Computed values

Within r2SCAN with HSE06 band edges, interstitial O in CaCu2O4 (I41/a) is found to have a charge-state transition level (+/0) referenced to the VBM of 0.74 eV and a charge-state transition level (+/0) under the CBM of 1.52 eV.
Y on the Ag site (YAg) in Ag1 Se2 Y1 (P212121, no. 19) was studied in DFT-HSE06 (remark: further charges may be stable), where its charge-state transition level (2+/+) referenced to the VBM equals 1.68 eV, its charge-state transition level (2+/+) under the CBM equals 0.38 eV, its charge-state transition level (+/0) referenced to the VBM equals 2.00 eV and its charge-state transition level (+/0) under the CBM equals 0.06 eV.
Within DFT-HSE06, a Ga vacancy defect (VGa) in 2H-gallium(II) sulfide (remark: further charges may be stable) is found to have a charge-state transition level (-/3-) referenced to the VBM of 2.31 eV and a charge-state transition level (-/3-) under the CBM of 0.09 eV.
Within DFT-HSE06, a N atom occupying an O lattice site (NO) in Ba1 K1 O7 Si2 Y1 (P21/c, no. 14) (4e (0.18, 0.7, 0.76)) is found to have a charge-state transition level (0/-) referenced to the VBM of 2.62 eV and a charge-state transition level (0/-) under the CBM of 3.87 eV.